formula & symmetry & method & momentum relaxation time τ_m for holes [fs] & hole mobility along the highest-mobility axis (full matrix elements) [cm2/V·s] & magnitude of the Seebeck coefficient at a hole concentration of 10¹⁸ cm⁻³ in that model [μV/K] & density of states effective mass m*_d of holes from HSE06 bands [mₑ] & weighted electron mobility μ(m*_DOS/m_e)^(3/2) [cm2/V·s] & μ(m*_DOS/m_0)^(3/2) for holes [cm2/V·s] \\
\hline
Ca3Al2P4 & C2/c & PBEsol, with HSE06's band energies & 24 & 140 & 360 & 0.49 & 35 & 34 \\